| Compound | Space group | Theory | Result |
|---|---|---|---|
| spinel cobalt chromite | - | r2SCAN | unit cell volume 575.1 Å³; number of atoms in the cell 56 |
| orthorhombic titanium dichloride | Fmm2, orthorhombic | rVV10 | unit cell volume 236.8 Å³; number of atoms in the cell 12 |
| chalcopyrite silver aluminum telluride | - | revPBE | unit cell volume 517.3 Å³; number of atoms in the cell 16; volume per atom 32.33 Å³ |
| rhombohedral ZrTaV₂O₆ | R3, rhombohedral | r2SCAN | unit cell volume (hexagonal axes) 344.2 Å³; number of atoms in the cell 30 |
| ZnGa2S2TeSe | P1 | SevenNet-l3i5 (machine-learned potential) | unit cell volume 176.3 Å³; number of atoms in the cell 7 |
| Cs3KTl2F9 | P-3m1 | r2SCAN | unit cell volume (Z = 1) 310.2 Å³; volume per atom 20.68 Å³ |
| hexagonal sodium oxide | P6₃mc, hexagonal | r2SCAN | unit cell volume 166.0 Å³; number of formula units Z 4 |
| Pb2InNpCl8 | P2/m | r²SCAN+rVV10 | unit cell volume (12 atoms) 380.0 Å³ |
| tetragonal AuMnSb | I4̄m2, tetragonal | PET-OMat-S (machine-learned potential) | unit cell volume (Z = 2) 135.1 Å³ |
| orthorhombic TiCrB₄ | Immm, orthorhombic | r2SCAN | unit cell volume 98.04 Å³; number of atoms in the cell 12; volume per atom 8.170 Å³ |
| calcite-type vanadium borate | - | r2SCAN | unit cell volume (hexagonal axes, 30 atoms) 269.3 Å³; volume per atom 8.978 Å³ |
| TlRh(CO3)2 | R-3 | r2SCAN | unit cell volume (hexagonal axes, 30 atoms) 386.4 Å³ |